{"formula": "Cu2MgSiS4", "sg": "Pmn21", "case": "Si vacancy", "xc": "r2SCAN with HSE06 band edges", "number of unpaired electrons in the +2 charge state": 0.00, "number of unpaired electrons in the +1 charge state": 1, "number of unpaired electrons in the 0 charge state": 0.00, "number of unpaired electrons in the -1 charge state": 3, "number of unpaired electrons in the -2 charge state": 2, "number of unpaired electrons in the -3 charge state": 1}
{"formula": "Co₇Au", "sg": "Fm3̄m, #225", "xc": "r2SCAN", "theoretical energy gap [eV]": 0.00}